We ran r²SCAN on CaFeCoC2 (space group I-4m2) and found that its volume of the unit cell is 115.0 Å³, its number of atoms in the cell is 10 and its volume per atom is 11.50 Å³.
We ran r²SCAN on LiPd2Pb (space group Fm-3m) and found that its unit cell volume is 266.3 Å³ and its number of atoms in the cell is 16.
When CsTc2P2 (space group I4/mmm) is calculated with GGA-PBE, the volume of the conventional unit cell (10 atoms) is 230.2 Å³.
When zinc blende ZnS is calculated with WC, the unit cell volume (8 atoms) is 157.9 Å³.
When SrAuSi3 (space group Fmm2) is calculated with GGA-PBEsol, the cell volume (Z = 4) is 380.2 Å³.
We ran GGA-PBE on Au2AgSn (space group P-6m2) and found that its conventional cell volume (4 atoms) is 91.07 Å³ and its volume per atom is 22.77 Å³.
When C14H22Cd2N6O12 (space group P-1) is calculated with r2SCAN+rVV10, the unit-cell volume (Z = 1) is 519.7 Å³.
We ran r²SCAN on CuRuO3 (space group Imm2) and found that its volume of the conventional unit cell is 402.8 Å³, its number of atoms in the cell is 40 and its volume per atom is 10.07 Å³.
When Pt4GaGe (space group P4/mmm) is calculated with GGA-PBEsol, the unit cell volume is 97.16 Å³ and the number of atoms in the cell is 6.
When Zn3AlCrN4 (space group Pmn21) is calculated with r²SCAN, the unit cell volume is 419.4 Å³, the number of atoms in the cell is 36 and the volume per atom is 11.65 Å³.
When Sn3GeSi2N8 (space group Pm) is calculated with GGA-PBEsol, the cell volume is 184.7 Å³ and the number of atoms in the cell is 14.
When Cu16Cd7BeSi8S32 (space group Cm) is calculated with HSE, the unit cell volume (128 atoms) is 2451 Å³.
We ran PET-OMat-S (machine-learned potential) on FeCuAl (space group P4/nmm) and found that its cell volume V is 74.00 Å³, its number of atoms in the cell is 6 and its volume per atom is 12.33 Å³.
We ran DFT-LDA on YSc3AlN5 (space group R3m) and found that its volume of the conventional unit cell (hexagonal axes) is 327.6 Å³ and its number of atoms in the cell is 30.
When AlB7N8 (space group Imm2) is calculated with GFN1-xTB (tight binding) (remark: doubtful: it relaxed to a cell whose proportions differ from the given one's by over 8%), the cell volume V (Z = 2) is 345.7 Å³.
When Cd4HgSe2Te3 (space group Imm2) is calculated with HSE, the unit cell volume (20 atoms) is 653.7 Å³.
When Ba2Cu2RhO6 (space group R-3m) is calculated with r²SCAN, the unit cell volume (hexagonal axes) is 466.9 Å³ and the number of atoms in the cell is 33.
When Cd2Hg2SSe3 (space group P3m1) is calculated with Stillinger-Weber (force field), the unit-cell volume (8 atoms) is 217.3 Å³.
We ran r²SCAN on CsPd15S2 (space group P-3) and found that its unit cell volume (Z = 1) is 331.2 Å³ and its volume per atom is 18.40 Å³.
When Ca2RuSi2 (space group C2/m) is calculated with PET-MAD-S 1.6 (machine-learned potential), the volume of the unit cell (Z = 4) is 417.1 Å³.
When MgYPdAg (space group F-43m) is calculated with GGA-PBEsol, the unit cell volume (Z = 4) is 311.5 Å³.
When MnCo2ZnF8 (space group Pm) is calculated with SevenNet-0 (machine-learned potential), the volume of the unit cell is 151.2 Å³ and the number of atoms in the cell is 12.
We ran GGA-PBE on In3PSb2 (space group I-4m2) and found that its cell volume V is 395.1 Å³ and its number of formula units Z is 2.
We ran GGA-PBEsol on Pb2AlNbO6 (space group Fm-3m) and found that its unit-cell volume is 478.9 Å³ and its number of formula units Z is 4.
We ran r2SCAN+rVV10 on AlZrMoS5 (space group P1) and found that its conventional cell volume is 649.6 Å³ and its number of atoms in the cell is 32.
When TaW2MoSi8 (space group Cmmm) is calculated with HISS, the conventional cell volume is 322.0 Å³ and the number of formula units Z is 2.
When La3Zn3Ga8 (space group C2/m) is calculated with r²SCAN, the volume of the unit cell (Z = 2) is 564.2 Å³.
We ran r²SCAN on Ir6BeZnGa4 (space group P4mm) and found that its volume of the conventional unit cell is 159.4 Å³, its number of atoms in the cell is 12 and its volume per atom is 13.28 Å³.
When ScCo3B (space group Pm-3m) is calculated with MACE-MPA-0 (machine-learned potential), the volume of the unit cell is 58.04 Å³ and the number of formula units Z is 1.
We ran r²SCAN on CsZr12Bi8N8 (space group R-3m) and found that its unit-cell volume (hexagonal axes) is 1958 Å³ and its number of formula units Z is 3.
We ran r2SCAN+rVV10 on YBiIn2O6 (space group Pbcm) and found that its cell volume is 554.0 Å³ and its number of formula units Z is 4.
We ran HSE on Ag2AlGaS4 (space group I-4) and found that its unit cell volume is 344.4 Å³, its number of formula units Z is 2 and its volume per atom is 21.52 Å³.